{"compound": "ZrSiC2", "space_group": "P3m1", "system": "+1.2% uniaxial strain along [11-20]", "method": "rSCAN", "hole mass (harmonic mean over directions) [m_e]": 0.318}
{"compound": "NaNbMoO6", "space_group": "Cm", "method": "r²SCAN", "static permittivity": 23}
{"compound": "LiCrSn2Se6", "space_group": "P-31m", "method": "r2SCANh", "band gap by r2SCANh [eV]": 1.54, "excess of the least direct gap over the band gap by r2SCANh [eV]": 0.11}
{"compound": "Sr4Fe3PtO12", "space_group": "Im-3m", "method": "GGA-PBE", "net moment [μB per atom]": 0.6}
{"compound": "CsHgAs3O6", "space_group": "R3", "system": "+2% biaxial strain in the (0001) plane", "method": "TPSS", "hole mass (harmonic mean over directions) [m_e]": 0.955}
{"compound": "KLiB2O3F2", "space_group": "R32", "method": "HSE", "net moment [μB per atom]": 0.0}
{"compound": "zinc-blende ZnS", "space_group": "F-43m", "method": "PBE0@PBE", "computed band gap [eV]": 4.2, "expt.": "band gap 3.68 eV (zincblende, 300 K)"}
{"compound": "zinc-blende AlP", "space_group": "F-43m", "method": "DFT-LDA", "remark": "without LO-TO splitting", "top optical phonon [cm⁻¹]": 439, "expt.": "zone-centre TO phonon 13.2 THz, or 440.3 cm⁻¹"}
{"compound": "Mo (molybdenum)", "method": "SCAN", "density of states within about 0.4 eV of the Fermi level [states/eV per atom]": 0.581}
{"compound": "K3Re2OBr10", "space_group": "I4/mmm", "system": "-1% strain applied along the [001] axis", "method": "GGA-PBEsol", "remark": "doubtful: the average over energy may be far from the value at the Fermi level itself, and can even change the other way", "density of states within about 0.4 eV of the Fermi level [states/eV per atom]": 0.335, "spin polarisation near the Fermi level [%]": -39.53}
{"compound": "TiSiC2", "space_group": "P3m1", "method": "DFT-LDA", "computed widest gap near the Fermi level [eV]": 0.729, "computed gap between filled and empty levels [eV]": 0.729}
{"compound": "RuPo2", "space_group": "Pnnm", "method": "r2SCAN+rVV10", "shear modulus [GPa]": 58, "Young's modulus [GPa]": 146}